Crystal	Space group	Functional	Remark	Result
pyrophanite (manganese(II) titanate)	R-3	PET-OMATPES (a learned potential that was trained on r2SCAN), at its own relaxed structure and not DFT's	-	volume of the conventional unit cell (hexagonal axes) 323.1 Å³; number of atoms in the cell 30
As1 Br1 Sr1	Pnma	DFT (PBE)	-	volume of the conventional unit cell 340.1 Å³; number of formula units Z 4
Ge1 Sc6	C2/m	r2SCAN meta-GGA	-	volume of the conventional unit cell 657.7 Å³; number of atoms in the cell 28
Co1 Ge2 Si2 Ti1	R3m	DFT (PBE)	-	volume of the conventional unit cell (hexagonal axes) 281.8 Å³; number of formula units Z 3; volume per atom 15.66 Å³
O9 Pb3 Sn1 Ti2	Pmm2	PET-OMat-S (machine-learned potential)	-	volume of the conventional unit cell 218.8 Å³; number of formula units Z 1
MgZn3TeS2Se	Amm2	r2SCAN meta-GGA	-	volume of the conventional unit cell 373.5 Å³; number of atoms in the cell 16
Se4 W1 Zr1	P2/m	r2SCAN+rVV10	-	volume of the conventional unit cell 1143 Å³; number of formula units Z 8
MgZr3C	Pm-3m	SCAN	-	volume of the conventional unit cell (Z = 1) 96.53 Å³
K1 S1 Sc1 Se1	R3m	DFT-LDA	-	volume of the conventional unit cell (hexagonal axes) 274.8 Å³; number of formula units Z 3
Ca1 Cu2 Pd2 Zn2	Imm2	r2SCAN meta-GGA	-	volume of the conventional unit cell (14 atoms) 217.7 Å³
Ge1 Ni2 O15 Si3 Sr3	Cc	r2SCAN meta-GGA	-	volume of the conventional unit cell 1097 Å³; number of atoms in the cell 96
Al1 Bi1 O3	R-3	r2SCAN+rVV10	-	volume of the conventional unit cell (hexagonal axes, Z = 6) 422.4 Å³
TiPt2CoSi4	Pm	PET-OMat-S (machine-learned potential)	-	volume of the conventional unit cell (8 atoms) 117.1 Å³; volume per atom 14.63 Å³
Pb4S3Te	C2/m	DFT (PBE)	-	volume of the conventional unit cell 464.4 Å³; number of atoms in the cell 16; volume per atom 29.02 Å³
S2 Sn1 W1 Y4	P2/m	HSE06 hybrid DFT	-	volume of the conventional unit cell (Z = 1) 188.3 Å³
Pd1 Si2 V1	Pmc2₁	PET-OMat-S (machine-learned potential)	-	volume of the conventional unit cell (Z = 2) 115.5 Å³
Cd1 Tl1 Zr2	Cmmm	r2SCAN meta-GGA	-	volume of the conventional unit cell 175.1 Å³; number of formula units Z 2
ScPtIn	P-62m	DFT (PBEsol)	-	volume of the conventional unit cell (9 atoms) 170.6 Å³
Fe2 Mn1 Rh6 Ti3	C2/m	DFT (PBEsol)	not the ground state	volume of the conventional unit cell 320.5 Å³; number of formula units Z 2
Li2 Rb1 Sb1	Fm-3m	HSE06 hybrid DFT	-	volume of the conventional unit cell (16 atoms) 403.7 Å³; volume per atom 25.23 Å³
Au1 La1 Sb2	P4/nmm	optB86b-vdW	-	volume of the conventional unit cell 207.5 Å³; number of atoms in the cell 8
InScAl6N8	P3m1	r2SCAN meta-GGA	-	volume of the conventional unit cell 183.9 Å³; number of formula units Z 1; volume per atom 11.49 Å³
PbLuO2F	Pnma	r2SCAN+rVV10	-	volume of the conventional unit cell 317.6 Å³; number of atoms in the cell 20; volume per atom 15.88 Å³
ordered Cu₂Mo₀.₅W₁.₅O₇	P1	PET-MAD-S 1.6 (machine-learned potential)	-	volume of the conventional unit cell (22 atoms) 266.9 Å³